layered perovskite F4MgRb2 by HSE06 => unit cell volume (Z = 2) 231.7 Å³
IrPt6Zn [C2/m] by r2SCAN => conventional cell volume (16 atoms) 239.0 Å³
ordered TaAs0.5P0.5 [Imm2] by HISS => unit cell volume (8 atoms) 129.8 Å³
ordered Sn0.2Ge0.4Si0.4 [Cm] by r2SCAN => cell volume 476.1 Å³, number of atoms in the cell 20
As4CrHf [Cm] by PET-OMat-S (machine-learned potential) => unit cell volume (Z = 2) 214.1 Å³, volume per atom 17.84 Å³
AsSn [Pm-3m] by r2SCAN => unit-cell volume (2 atoms) 45.28 Å³, volume per atom 22.64 Å³
Sc2TeS [R3m] by PET-OMAD-S (machine-learned potential) => cell volume V (hexagonal axes) 245.0 Å³, number of formula units Z 3
Mn5O12Y3 [Pm] by r2SCAN => unit-cell volume (Z = 1) 236.2 Å³, volume per atom 11.81 Å³
Co2Ni2GeSi3 [Pm] by PET-OMat-S (machine-learned potential) => unit-cell volume 98.41 Å³, number of formula units Z 1
B2Ru3Y [P6/mmm] by r2SCAN => cell volume 78.42 Å³, number of formula units Z 1, volume per atom 13.07 Å³
cubic Laves phase Al2Y by LDA => cell volume V 462.6 Å³, number of formula units Z 8
AlAsGaSb [R3m] by PBE+D3(BJ) => cell volume (hexagonal axes) 314.4 Å³, number of formula units Z 3, volume per atom 26.20 Å³